r2SCAN with HSE06 band edges predicts that a lithium substitutional on magnesium in B2C2Mg [No. 64] (site 8f at 0 0.22 0.49, in the growth that favours it most) has a formation energy with Fermi level at valence band top (charge 0) of 1.40 eV and a formation energy with Fermi level at valence band top (charge -1) of 1.46 eV. r2SCAN + spin-orbit coupling predicts that electrons in PtSiSb [Pbca] (remark: The undoped crystal's own electrons and holes change the coefficient by 10 μV/K or more up to 10¹⁸ per cm³ at 300 K, up to 10²⁰ at 600 K and up to 10²⁰ at 900 K, and the second set's often at heavier doping and lower temperature too. Those values, of which some even have their sign reversed, hang on the gap, and on giving electrons and holes the same relaxation time. HSE06 gives these bands a gap of 0.40 eV) has a highest power factor over relaxation time (with a coefficient of at least 100 microvolt per K, 300 K) of 5.5 ×10¹⁰ W/(m K² s) and a highest power factor over relaxation time (with a coefficient of at least 100 microvolt per K, 600 K) of 23 ×10¹⁰ W/(m K² s). DFT-r2SCAN predicts that F2IKPb [No. 63] has an energy above hull of 0.0 meV/atom, a cohesive energy of 3.59 eV/atom, a density of 5.47 g/cm³ and a formation energy with spin-orbit coupling of -2.177 eV/atom. DFT-HSE06 gives a tin substitutional on antimony (site 3 of 6) in Ga2InSb3 [No. 156] (1 in 18) (remark: doubtful: it includes the strain energy of another functional's geometry) a substitution energy of 0.94 eV. r2SCAN with HSE06 band edges gives interstitial S in Ga5As3S3 [Pmm2] (in the growth that favours it most) (remark: further charges may be stable) a formation energy with Fermi level at valence band top (charge 0) of 2.24 eV and a formation energy with Fermi level at valence band top (charge -2) of 5.31 eV. r2SCAN+U predicts that BaFe2(PO4)2 [P1] has a vibrational free energy (50 K) of 82 meV/atom, a vibrational free energy (100 K) of 80 meV/atom, a vibrational free energy (200 K) of 71 meV/atom, a vibrational free energy (298 K) of 55 meV/atom, a vibrational free energy (600 K) of -28 meV/atom and a vibrational free energy (1000 K) of -189 meV/atom. DFT-r2SCAN gives Nb2PdSn [Immm] a quadrupole coupling size (Pd) of 147 MHz, a highest NQR line (Pd) of 43.9 MHz, a field gradient Vzz (Sn) of -12.5 ×10²¹ V/m² and a field gradient's asymmetry (Sn) of 0.19. DFT-r2SCAN gives FeK2O6Ru [No. 225] (1 + 1 superlattice) (remark: doubtful) a volume of 11.9 Å³/atom.